Calculated properties

compound & symmetry & system & functional & remark & result \\
\hline
Ru₂Rh & C2/c & on the lattice of Ru2Ni & DFT-r2SCAN & - & resistivity ρ at 300 K 7.9 μΩ-cm \\
C₆H₂₀CuMnO₁₆ & P1̄ & - & r2SCAN+U+rVV10 & - & enthalpy of formation -1.05 eV/atom \\
Cd₆TiO₈ & Fm3̄m & at 6 GPa & DFT-HSE06 & - & a 9.205 Å; D_calc 7.241 g cm⁻³; mean nearest-neighbor separation 2.151 Å; shortest Cd–neighbor distance in the first coordination shell 2.301 Å; longest Cd–neighbour distance in the first coordination sphere 2.324 Å; relative volume change -3.962 % \\
platinous sulfide & P4₂/mmc & substitutional niobium impurity at the platinum site, 1 in 16 & DFT-r2SCAN & doubtful: the moment doesn't fit the electron count, so bands are partly filled on this k-mesh & total spin moment per cell 2.259 μ_B; largest atomic spin magnetic moment 1.167 μ_B \\
ThRu₄As₁₂ & Im3̄ & - & DFT-r2SCAN & - & energy above the hull (EAH) 0.0 meV per atom; atomisation energy per atom 4.41 eV/atom; D_calc 8.21 g cm⁻³; formation energy with SOC -0.549 eV/atom \\
Pd₂HfIn & Fm3̄m & (110) surface plane & DFT-r2SCAN & - & surface energy σ 1.47 J/m2 \\
SrAu₃Si₂ & C2/m & - & DFT-r2SCAN & - & width of the hyperbolic region 0.00 eV; average imaginary part of the interband relative permittivity (800–2500 nm) 34 \\
La2Pd4GeSb3 & P-4m2 & - & DFT-r2SCAN & - & lanthanum 5d density of states at the Fermi energy per eV per lanthanum atom 0.49; lanthanum 4f density of states at the Fermi energy per eV per lanthanum atom 0.10; palladium 4d density of states at the Fermi energy per eV per palladium atom 0.25; germanium 4s density of states at the Fermi energy per eV per germanium atom 0.071; germanium 4p density of states at the Fermi energy per eV per germanium atom 0.37; antimony 5s density of states at the Fermi energy per eV per antimony atom 0.043 \\
LaZr2Ir2 & I4/mmm & - & DFT-r2SCAN & - & atomic volume 22.8 Å3/atom \\
TlInCd₂F₄Cl₂ & I4mm & at 4 GPa & G0W0+BSE & - & index of refraction at 589 nm (excitons included) 1.925 \\
Ba₂LaNbO₆ & C2/m & p-type conduction & r2SCAN with spin–orbit coupling & - & thermoelectric power (TEP) at 900 K with doping of 1e+18 per cubic centimetre 876 uV/K; thermoelectric power (TEP) at 900 K with doping of 1e+19 per cubic centimetre 678 uV/K; thermoelectric power (TEP) at 900 K with doping of 1e+20 per cubic centimetre 479 uV/K; thermoelectric power (TEP) at 900 K with doping of 1e+21 per cubic centimetre 283 uV/K \\
Cs₄Au₂PBi & Amm2 & on the lattice of Cs4Ag2PBi & DD-RSH-CAM & - & strong-absorption onset (α = 10 μm⁻¹) 2.170 eV; spectral reflectance at 589 nm 30.30 %; index of refraction at 589 nm 3.419; optical extinction coefficient at a wavelength of 589 nm 0.305; index of refraction at 193 nm 1.050; optical extinction coefficient at a wavelength of 193 nm 1.176 \\
T′-La₂PdO₄ & I4/mmm & - & HSE06 with spin–orbit coupling & - & electron effective mass m* 0.25 m_e \\
CuZn₃ & P6₃/mmc & - & DFT-r2SCAN & - & volume-specific absorption cross-section σ_abs/V of a small sphere in H₂O (400–700 nm) 12 μm²/μm³; volume-specific absorption cross-section σ_abs/V of a small sphere in H₂O (700–1350 nm) 3.1 μm²/μm³ \\
Au₅GaSn & P4/mmm & - & DFT-r2SCAN & - & zz component of the Ga electric-field-gradient tensor in its principal axis system 0.76 ×10²¹ V/m²; EFG asymmetry parameter η at the Ga site 0.00; Ga NQCC (absolute value) 3.15 MHz; highest nuclear quadrupole resonance frequency of gallium 1.58 MHz; zz component of the Sn electric-field-gradient tensor in its principal axis system 6.57 ×10²¹ V/m²; EFG asymmetry parameter η at the Sn site 0.00 \\
Rb4SiO4 & P-1 & - & DFT-r2SCAN & - & closest Si–O contact distance 1.66 Å; closest Rb–O contact distance 2.69 Å \\
Mg₃Ir₄Al₇ & C2/m & - & DFT-r2SCAN & - & second-order elastic constant C44 26.5 GPa; second-order elastic constant C55 64.0 GPa; second-order elastic constant C66 85.5 GPa; second-order elastic constant C15 4.5 GPa; second-order elastic constant C25 12.1 GPa; second-order elastic constant C35 -23.4 GPa \\
BaCrRuP₂ & I4̄m2 & - & r2SCAN with spin–orbit coupling & - & anisotropy constant K 0.77 MJ/m³; magneto-crystalline anisotropy energy E_MCA 0.48 meV per magnetic atom \\
C₃H₃LiMnO₆ & P2₁3 & - & r2SCAN+U+rVV10 & - & electron effective mass m* 30.00 m_e \\
KCuHg₂Br₆ & P1 & - & r2SCAN+rVV10 & - & calculated bandgap 0.88 eV \\
La₂MgNi₃As₄ & P4̄m2 & - & DFT-r2SCAN & - & enthalpy of formation -0.92 eV/atom \\
Sc₂Cu₂Ga & Immm & - & DFT-r2SCAN & - & atomic volume 16.8 Å3/atom \\
Mg₃BiSb & P3m1 & - & r2SCAN+rVV10 & - & electron effective mass m_n* (density of states) 0.73 m_e; CB effective density of states at room temperature 1.6e+19 cm^-3; energy of the next conduction band above the lowest one 0.96 eV; effective hole mass 0.26 m_e; valence-band density-of-states effective mass 0.54 m_e; effective DOS N_v (T = 300 K) 9.9e+18 cm^-3 \\
ordered In₀.₇₅Ga₀.₂₅P₀.₅Sb₀.₅ & Pm & - & DFT-r2SCAN & doubtful: it includes the strain energy of another functional's geometry & enthalpy of formation -0.20 eV/atom \\